DFT results

Calculations on C32H30N10O4S2 (space group P-1) with r²SCAN+rVV10 yield an E_form of -0.10 eV atom⁻¹.

Calculations on CaCu5Ga2 (space group Immm) with r2SCAN yield an E_form of -0.13 eV atom⁻¹.

Calculations on Ca2In4As3P (space group P3m1) with r²SCAN+rVV10 yield an E_form of -0.77 eV atom⁻¹.

Calculations on Y3PAs2 (space group I4/mmm) with HSE06 yield an E_form of -1.83 eV atom⁻¹.

Calculations on Y6Ru4ZnCd (space group P4/mmm) (superlattice period 1 + 1) with SCAN (remark: doubtful: it includes the strain energy of another functional's geometry) yield an E_form of -0.41 eV atom⁻¹.

Calculations on BaZr4Se8 (space group R-3m) with r²SCAN+rVV10 yield an E_form of -1.71 eV atom⁻¹.

With SCAN, we obtain for InLaYAl (space group F-43m) (remark: doubtful: it includes the strain energy of another functional's geometry) an E_form of -0.55 eV atom⁻¹.

Calculations on Ca3SeC3 (space group Cmmm) with MS1 yield an E_form of -0.61 eV atom⁻¹.

Calculations on beta-MgMoO4 (space group C2/m) with r²SCAN+rVV10 yield an E_form of -2.51 eV atom⁻¹. Measurements on it find a formation enthalpy of -329.9 kcal/mol (298 K).

Calculations on CoC4H2O4·3H2O (space group Cc) with r²SCAN+rVV10 yield an E_form of -0.87 eV atom⁻¹.

Calculations on HgSbP (space group R3m) with PBEsol yield an E_form of 0.13 eV atom⁻¹.

With r2SCAN, we obtain for NiGe2 (space group Fm-3m) an E_form of -0.11 eV atom⁻¹.

Calculations on Ca3Pd6Bi5 (space group Immm) with r2SCAN yield an E_form of -0.60 eV atom⁻¹.

With r2SCAN, we obtain for post-perovskite CaIrO3 an E_form of -1.90 eV atom⁻¹.

With rev-vdW-DF2, we obtain for Cs2HgSn3S8 (space group P212121) an E_form of -0.65 eV atom⁻¹.

With r2SCAN, we obtain for Sr2YBiO6 (space group R-3) an E_form of -2.65 eV atom⁻¹.

Calculations on flinkite (Mn3(AsO4)(OH)4) with r²SCAN+U yield an E_form of -1.62 eV atom⁻¹.

With r²SCAN+U, we obtain for Sr2LuUO6 (space group Fm-3m) an E_form of -3.49 eV atom⁻¹.

Calculations on BaSn (space group Cmcm) with r2SCAN yield an E_form of -0.85 eV atom⁻¹.

Calculations on PdGe (space group P6_3/mmc) with r2SCAN yield an E_form of -0.32 eV atom⁻¹.

With optB86b-vdW, we obtain for HfPtAg2 (space group I4/mmm) an E_form of -0.41 eV atom⁻¹.

With r2SCAN, we obtain for Ti2Fe2IrPdAl2 (space group P-4m2) an E_form of -0.65 eV atom⁻¹.

With r2SCAN, we obtain for CaLa2Ni4Al2 (space group C2/m) an E_form of -0.41 eV atom⁻¹.

With r2SCAN, we obtain for La4S7 (space group I-42m) an E_form of -2.24 eV atom⁻¹.